Calculations on the point defect P_S in CdAl2SeS3 in Pnma with r²SCAN, against HSE06's band edges yield an acceptor transition level of the dopant relative to the valence-band maximum of 0.67 eV and a deepest defect transition level, from the nearer of the VBM and CBM of 0.67 eV.